{"compound": "SrCa₈Sb₆ (strontium calcium antimonide)", "space_group": "R-3, rhombohedral", "method": "HSE06+SOC", "relaxation-time-normalized electrical conductivity of the undoped crystal parallel to the a axis at 900 K [×10¹⁸ per Ω m s]": 0.00059, "intrinsic electrical conductivity in the c direction divided by the relaxation time at 900 K [×10¹⁸ per Ω m s]": 0.0014}
{"compound": "RbBa2Ni2F9", "space_group": "R3m", "method": "r2SCAN+U", "V_zz at the Rb nucleus [×10²¹ V/m²]": 1.37, "quadrupole asymmetry parameter for rubidium": 0.00, "size of the Rb NMR quadrupolar coupling C_Q [MHz]": 4.42, "frequency of the uppermost Rb NQR line [MHz]": 2.21}
{"compound": "orthorhombic antimony selenide", "experiment": "formation enthalpy -0.2645 eV/atom (orthorhombic, 298 K)", "method": "r2SCAN, corrected for spin-orbit coupling", "formation energy from the elements [eV/atom]": -0.3}
{"compound": "Bi₂ITe", "space_group": "R-3m, rhombohedral", "method": "r2SCAN+rVV10", "m_n* parallel to the (001) plane [m_e]": 0.083, "electron effective mass along c [m_e]": 0.44}
{"compound": "ilmenite-type MnO₃Zn", "method": "r2SCAN+U", "net magnetization [μB/atom]": 0.6}
{"compound": "CsCl-type YTl", "space_group": "Pm-3m", "method": "r2SCAN meta-GGA", "per-atom electron population of the occupied Y(4d) states": 2.0, "barycentre of the filled part of the Y 4d band referenced to the Fermi energy [eV]": -2.07, "per-atom electron population of the occupied Tl(6s) states": 1.3, "barycentre of the filled part of the Tl 6s band referenced to the Fermi energy [eV]": -7.08, "per-atom electron population of the occupied Tl(6p) states": 2.2, "barycentre of the filled part of the Tl 6p band referenced to the Fermi energy [eV]": -2.09}
{"compound": "NbAuBi intermetallic", "space_group": "I4/mmm, tetragonal", "method": "r2SCAN meta-GGA", "plasma frequency [eV]": 4.71, "rms electron group velocity at E_F [×10⁵ m/s]": 6.15, "product of resistivity and mean free path [×10⁻¹⁶ Ω m²]": 15.1, "minimum plasma energy ħω_p [eV]": 2.42, "ω_p,max [eV]": 5.52, "resistivity–mean free path product along the best axis [×10⁻¹⁶ Ω m²]": 11.4}
{"compound": "YCuZnP₂ (yttrium copper zinc phosphide)", "space_group": "P3m1, trigonal", "system": "at 600 K", "method": "r2SCAN meta-GGA", "frequency at which the normalised accumulated lattice thermal conductivity reaches 50% [1/cm]": 62, "frequency at which the normalised accumulated lattice thermal conductivity reaches 90% [1/cm]": 120}
{"compound": "melt-quenched amorphous HfO₂–La₂O₃–Al₂O₃ (64.9 mol% HfO₂, 19.6 mol% La₂O₃, 15.5 mol% Al₂O₃)", "method": "r2SCAN+rVV10", "remark": "a learned potential made the glass; this method failed its lab check; its conductivities tend to be low", "κ_AF at 600 K [W m-1 K-1]": 0.882}
{"compound": "Li₃NdSb₂ (lithium neodymium antimonide)", "space_group": "P-3m1, trigonal", "method": "r2SCAN meta-GGA", "formation energy from the elements [eV/atom]": -1.0}
{"compound": "KAgSe (potassium silver selenide)", "space_group": "P4/nmm, tetragonal", "method": "r2SCAN+rVV10 and r2SCAN", "electron–LO-phonon coupling constant α_e": 1.18, "electron polaron stabilization energy [meV]": 21, "polaron-renormalized electron effective mass [m_e]": 0.22, "dimensionless Fröhlich hole–phonon coupling constant": 2.87, "polaron binding energy E_p (holes) [meV]": 54}
{"compound": "huntite-type holmium aluminum borate", "system": "O monovacancy, site 18f at 0.03 0.22 0.19", "method": "HSE06 hybrid DFT", "remark": "4f levels left out", "(+2/0) CTL above the VBM [eV]": 4.16, "(+2/0) CTL below the CBM [eV]": 3.37}